DFT results

* CdAg<sub>2</sub>SiTeSe<sub>3</sub> [Cm], Ag vacancy, in the growth that favours it most: r2SCAN+rVV10 with HSE06 band edges formation energy with Fermi level in mid gap -0.07 eV
* Ba<sub>4</sub>PtTi<sub>2</sub>O<sub>10</sub> (barium platinum titanium oxide) [Cmce], Ba vacancy, site 8f at 0 0.23 0.1, in the growth that favours it most: r2SCAN with HSE06 band edges (remark: further charges may be stable) formation energy with Fermi level in mid gap 0.80 eV
* antifluorite Mg<sub>2</sub>Ge, As-on-Ge substitution, in the growth that favours it most: r2SCAN with HSE06 band edges formation energy with Fermi level in mid gap -0.01 eV
* zincblende Ge<sub>0.5</sub>Si<sub>0.5</sub> [F-43m], Ce-on-Si substitution, in the growth that favours it most: r2SCAN with HSE06 band edges formation energy with Fermi level in mid gap 3.82 eV